Calculated properties

Within r2SCAN with HSE06 band edges, Mg_{Ga} in rhombohedral LaGaO3 is found to have a ZPL of the conduction-band-to-defect transition (initial charge state 0) of 4.85 eV, a Franck–Condon shift for electron capture at charge 0 of 1.01 eV, a mean phonon energy ħω for electron capture at q = 0 of 51 meV, a lower-bound Huang-Rhys factor for capture of an electron by the defect with charge 0 of 19.9, a classical electron capture barrier ΔEb (initial charge 0) of 3.63 eV and a free-to-bound emission peak (radiative electron capture, initial q = 0) of 3.84 eV.
Within r2SCAN, CaSc3Pt4 [P4/mmm, #123] is found to have a mean atoms-in-molecules (AIM) basin volume for Ca of 11.6 Å³, a mean atoms-in-molecules (AIM) basin volume for Sc of 10.3 Å³ and a mean atoms-in-molecules (AIM) basin volume for Pt of 26.1 Å³.
a cubic SrF2 (110)/cubic InP (100) stack, coincidence cell 4 was studied in r2SCAN+rVV10, where its work of separation W_sep equals 0.649 J/m^2, its shortest nearest-neighbor distance across the interface equals 2.29 angstrom and its interfacial dipole equals -1.70 eV.
Within BEEF-vdW, Ta5Cu [P4/mmm, #123] is found to have a V/N of 17.4 Å³ per atom.
Within r2SCAN, Bi2O2(SO3) [P1, #1] is found to have a V/N of 14.5 Å³ per atom.
Within r2SCAN+rVV10 shifted to the HSE06 gap, CsInPo2 [I4/mcm, #140] is found to have an ordinary refractive index at 589 nm of 3.51 and a refractive index for 589 nm light polarised parallel to the c-axis of 3.95.
CoHfSnO6 [P-1] was studied in r2SCAN+U+rVV10, where its crystal density equals 7.32 g/cm³ and its energy above the convex hull of competing phases equals 113 meV per atom.
Within r2SCAN shifted to the HSE06 gap, Sr2PdTeO6 [C2/m, #12] is found to have a threshold energy for direct absorption of 1 per micrometer of 3.62 eV, a computed onset–gap separation (E_onset − E_gap) of 0.40 eV, a threshold energy for direct absorption of 10 per micrometer of 4.76 eV, an absorption coefficient at 589 nm from direct transitions of 0.00 per μm and an ideal solar cell efficiency for a 0.5 μm thick absorber with direct absorption only of 1.0 %.
Within HSE06, Y substituting for Ti at the TiSi(001)/Si(111) interface (1.95 x 10^14 cm^-2) (remark: an idealized interface; the same calculation in r2SCAN failed its lab check) is found to have an n-type SBH of 0.45 eV and a hole Schottky barrier height of 0.70 eV.
Ba3In2O6 [I4/mmm, #139] was studied in r2SCAN, where its ε_inf equals 4.24, its lowest zone-center optical phonon frequency equals 60 cm^-1, its highest optical phonon frequency for q → 0 including the nonanalytic term equals 618 cm^-1, its lowest IR-active phonon frequency equals 76 cm^-1 and its static birefringence equals 0.9.
CsPbIBr2 [Pmn21, #31] was studied in HSE06, where its computed VBM–CBM gap equals 3.57 eV.
Within r2SCAN, Ce7Ni3 [P63mc, #186] is found to have a V/N of 24.7 Å³ per atom.
Within r2SCAN, Ce4Co2Sn5 [C2/m, #12] is found to have a DOS(EF) of 0.55 per eV per atom.
Rb2TeO3 [P321, #150] was studied in PBEsol, where its ΔEf equals -1.51 eV atom⁻¹.
The Ag_{Zn}-Na_{Zn} complex in sphalerite (ZnS) was studied in HSE06, where its Eb for EF at midgap (isolated defects minus complex) equals -0.49 eV, its Eb for EF at the CBM (isolated defects minus complex) equals -0.49 eV and its Eb for neutral pair from neutral constituents (isolated defects minus complex) equals 1.00 eV.
Ir5ZnAl4 [P4/mmm] was studied in r2SCAN (remark: metallic, and in good metals electrons carry most of the heat), where its electronic heat conductivity λe at 300 K by the Wiedemann–Franz–Lorenz law equals 280 W m⁻¹ K⁻¹, its B/G ratio equals 1.81, its vl equals 5.53 km/s, its vt equals 3.12 km/s, its mean acoustic wave velocity equals 3.47 km/s, its Debye temp. equals 435 K and its theoretical minimum κL equals 1.2 W m⁻¹ K⁻¹.